Crystal; Space group; Case; Functional; Remark; Result
TaMoIrPt; No. 47; -; r²SCAN; -; "electric field gradient Vzz at Ta -4.13 ×10²¹ V/m²; Ta NQCC (absolute value) 317 MHz; highest ν_NQR(Ta) 62.0 MHz"
TlSrBr₃; No. 11; -; r2SCAN+rVV10; -; "electron occupation of the 6s subshell per thallium atom 2.0; occupied Tl 6s band center relative to the valence band maximum -3.14 eV; electron occupation of the 6p subshell per thallium atom 0.8; electron occupation of the 4p subshell per bromine atom 5.6; occupied Br 4p band center relative to the valence band maximum -1.47 eV"
Rb2BaZn3F12; R-3m; -; r²SCAN; -; "electron occupation of the 4p subshell per rubidium atom 6.0; DOS-weighted average of E − EF over occupied Rb 4p states -7.58 eV; electron occupation of the 5p subshell per barium atom 5.9; DOS-weighted average of E − EF over occupied Ba 5p states -9.11 eV; electron occupation of the 3d subshell per zinc atom 9.7; DOS-weighted average of E − EF over occupied Zn 3d states -4.38 eV"
TaNb3O8F4; Pmm2; -; HSE06; -; enthalpy of mixing ΔH_mix from the Imma end members TaO₂F and NbO₂F -0.763 meV atom⁻¹
Ru₂Co₃Si₁₀; No. 166; -; r²SCAN; -; cell volume per atom 13.4 Å3/atom
zinc-blende CdS; No. 216; S 2p3/2 level; HSE06; -; binding energy below the valence band edge 159.93 eV
B2 RhZn; -; -; r²SCAN; -; "Raman efficiency dS/dΩ of the most intense line 0 ×10⁻⁹ per cm per sr; total Raman efficiency S_tot 0 ×10⁻⁹ per cm per sr"
Ta2NbWMo2; Cmmm; -; r²SCAN; -; "dimensionless electron–phonon coupling λel-ph 0.280; average distance an electron travels between collisions at 300 K 14.54 nm"
Sr₂CuGaO₃S; No. 129; -; HSE06; -; average electron effective mass 0.30 m₀
C15 ZrMn2; Fd-3m; -; PBEsol+SOC; doubtful; magnetic moment per atom 0.46 μ_B/atom
MnRuSe₂; No. 115; -; r2SCAN+rVV10; without LO-TO splitting; highest-frequency Γ mode without LO–TO splitting 282 1/cm
α-CeAl₃; No. 194; -; r²SCAN; -; "Fermi-level DOS projected onto Ce 5d orbitals (per eV per Ce atom) 0.56; Fermi-level DOS projected onto Ce 4f orbitals (per eV per Ce atom) 1.78; Fermi-level DOS projected onto Al 3p orbitals (per eV per Al atom) 0.24"